Simulation summary

Calculations on CB electrons in AgZn₂GaSe₄ (I4̄2m, #121) with r2SCAN+SOC yield a (S²σ/τ)_max at T = 300 K of 1.3 ×10¹⁰ W/(m K² s), a (S²σ/τ)_max at T = 600 K of 3.6 ×10¹⁰ W/(m K² s) and a (S²σ/τ)_max at T = 900 K of 6.5 ×10¹⁰ W/(m K² s).
With r2SCAN+SOC, we obtain for valence-band holes in KCuZrSe₃ (Cmcm, #63) (remark: The undoped crystal's own electrons and holes change the coefficient by 10 μV/K or more up to 10¹⁹ per cm³ at 600 K and up to 10¹⁹ at 900 K, and the second set's often at heavier doping and lower temperature too. Those values hang on the gap, and on giving electrons and holes the same relaxation time. r2SCAN usually makes a gap too narrow. HSE06 gives these bands a gap of 0.96 eV) a (S²σ/τ)_max at T = 300 K of 6.9 ×10¹⁰ W/(m K² s), a (S²σ/τ)_max at T = 600 K of 14 ×10¹⁰ W/(m K² s) and a (S²σ/τ)_max at T = 900 K of 21 ×10¹⁰ W/(m K² s).
Calculations on valence-band holes in Ag₂CdSnS₄ (I4̄2m, #121) with HSE06+SOC yield a (S²σ/τ)_max at T = 300 K of 11 ×10¹⁰ W/(m K² s), a (S²σ/τ)_max at T = 600 K of 38 ×10¹⁰ W/(m K² s) and a (S²σ/τ)_max at T = 900 K of 62 ×10¹⁰ W/(m K² s).
With r2SCAN+SOC, we obtain for holes in rock-salt LaN (Fm-3m) (remark: The undoped crystal's own electrons and holes change the coefficient by 10 μV/K or more up to 10¹⁹ per cm³ at 300 K, up to 10²⁰ at 600 K and up to 10²⁰ at 900 K, and the second set's often at heavier doping and lower temperature too. Those values, of which some even have their sign reversed, hang on the gap, and on giving electrons and holes the same relaxation time. r2SCAN usually makes a gap too narrow. HSE06 gives these bands a gap of 0.65 eV) a (S²σ/τ)_max at T = 300 K of 17 ×10¹⁰ W/(m K² s), a (S²σ/τ)_max at T = 600 K of 60 ×10¹⁰ W/(m K² s) and a (S²σ/τ)_max at T = 900 K of 110 ×10¹⁰ W/(m K² s).
With HSE06+SOC, we obtain for valence-band holes in Ba₃TiO₅ (I4/mcm, #140) a (S²σ/τ)_max at T = 300 K of 41 ×10¹⁰ W/(m K² s), a (S²σ/τ)_max at T = 600 K of 74 ×10¹⁰ W/(m K² s) and a (S²σ/τ)_max at T = 900 K of 89 ×10¹⁰ W/(m K² s).
With HSE06+SOC, we obtain for valence-band holes in CuAu-I ordered In₀.₅Ga₀.₅As a peak thermoelectric power factor per relaxation time at 300 K for a thermopower magnitude of 100 μV/K or more of 5.6 ×10¹⁰ W/(m K² s) and a peak thermoelectric power factor per relaxation time at 600 K for a thermopower magnitude of 100 μV/K or more of 22 ×10¹⁰ W/(m K² s).
Calculations on valence-band holes in natisite-type Na₂TiGeO₅ with r2SCAN+SOC yield a (S²σ/τ)_max at T = 300 K of 11 ×10¹⁰ W/(m K² s), a (S²σ/τ)_max at T = 600 K of 19 ×10¹⁰ W/(m K² s) and a (S²σ/τ)_max at T = 900 K of 23 ×10¹⁰ W/(m K² s).
Calculations on electrons in Cu2HgSnSe2S2 (Fmm2) with r2SCAN+SOC (remark: The undoped crystal's own electrons and holes change the coefficient by 10 μV/K or more up to 10¹⁸ per cm³ at 300 K, up to 10¹⁹ at 600 K and up to 10¹⁹ at 900 K, and the second set's often at heavier doping and lower temperature too. Those values hang on the gap, and on giving electrons and holes the same relaxation time. r2SCAN usually makes a gap too narrow. HSE06 gives these bands a gap of 0.54 eV) yield a peak thermoelectric power factor per relaxation time at 300 K for a thermopower magnitude of 100 μV/K or more of 1.0 ×10¹⁰ W/(m K² s), a peak thermoelectric power factor per relaxation time at 600 K for a thermopower magnitude of 100 μV/K or more of 4.3 ×10¹⁰ W/(m K² s) and a peak thermoelectric power factor per relaxation time at 900 K for a thermopower magnitude of 100 μV/K or more of 21 ×10¹⁰ W/(m K² s).
Calculations on CB electrons in KNa₂BN₂ (I4/mmm, #139) with HSE06+SOC yield a (S²σ/τ)_max at T = 300 K of 2.8 ×10¹⁰ W/(m K² s), a (S²σ/τ)_max at T = 600 K of 7.8 ×10¹⁰ W/(m K² s) and a (S²σ/τ)_max at T = 900 K of 14 ×10¹⁰ W/(m K² s).
With r2SCAN+SOC, we obtain for electrons in MoN2 (P-6m2) (remark: The undoped crystal's own electrons and holes change the coefficient by 10 μV/K or more up to 10¹⁸ per cm³ at 900 K, and the second set's often at heavier doping and lower temperature too. Those values hang on the gap, and on giving electrons and holes the same relaxation time. r2SCAN usually makes a gap too narrow. HSE06 gives these bands a gap of 1.17 eV) a peak thermoelectric power factor per relaxation time at 300 K for a thermopower magnitude of 100 μV/K or more of 18 ×10¹⁰ W/(m K² s).
With HSE06+SOC, we obtain for CB electrons in titanium dioxide-II (Pbcn, #60) a (S²σ/τ)_max at T = 300 K of 33 ×10¹⁰ W/(m K² s), a (S²σ/τ)_max at T = 600 K of 51 ×10¹⁰ W/(m K² s) and a (S²σ/τ)_max at T = 900 K of 56 ×10¹⁰ W/(m K² s).
With r2SCAN+SOC, we obtain for CB electrons in chalcopyrite copper indium diselenide (remark: The undoped crystal's own electrons and holes change the coefficient by 10 μV/K or more up to 10¹⁸ per cm³ at 300 K, up to 10¹⁸ at 600 K and up to 10¹⁹ at 900 K, and the second set's often at heavier doping and lower temperature too. Those values hang on the gap, and on giving electrons and holes the same relaxation time. r2SCAN can close a real gap) a (S²σ/τ)_max at T = 300 K of 0.62 ×10¹⁰ W/(m K² s), a (S²σ/τ)_max at T = 600 K of 2.1 ×10¹⁰ W/(m K² s) and a (S²σ/τ)_max at T = 900 K of 4.3 ×10¹⁰ W/(m K² s).
Calculations on electrons in C16H6O8Pb2 (C2/m) with HSE06+SOC yield a (S²σ/τ)_max at T = 300 K of 6.7 ×10¹⁰ W/(m K² s), a (S²σ/τ)_max at T = 600 K of 14 ×10¹⁰ W/(m K² s) and a (S²σ/τ)_max at T = 900 K of 19 ×10¹⁰ W/(m K² s).
With HSE06+SOC, we obtain for CB electrons in ScGaO₃ (P6₃cm, #185) a (S²σ/τ)_max at T = 300 K of 2.6 ×10¹⁰ W/(m K² s) and a (S²σ/τ)_max at T = 900 K of 14 ×10¹⁰ W/(m K² s).
Calculations on valence-band holes in red lead (Pbam, #55) with r2SCAN+SOC yield a peak thermoelectric power factor per relaxation time at 300 K for a thermopower magnitude of 100 μV/K or more of 3.1 ×10¹⁰ W/(m K² s) and a peak thermoelectric power factor per relaxation time at 600 K for a thermopower magnitude of 100 μV/K or more of 8.8 ×10¹⁰ W/(m K² s).
Calculations on CB electrons in Ag₃Sc₃TiS₈ (R3̄m, #166) with r2SCAN+SOC (remark: The undoped crystal's own electrons and holes change the coefficient by 10 μV/K or more up to 10¹⁸ per cm³ at 600 K and up to 10¹⁹ at 900 K, and the second set's often at heavier doping and lower temperature too. Those values, of which some even have their sign reversed, hang on the gap, and on giving electrons and holes the same relaxation time. r2SCAN usually makes a gap too narrow. HSE06 gives these bands a gap of 1.61 eV) yield a (S²σ/τ)_max at T = 300 K of 27 ×10¹⁰ W/(m K² s), a (S²σ/τ)_max at T = 600 K of 37 ×10¹⁰ W/(m K² s) and a (S²σ/τ)_max at T = 900 K of 36 ×10¹⁰ W/(m K² s).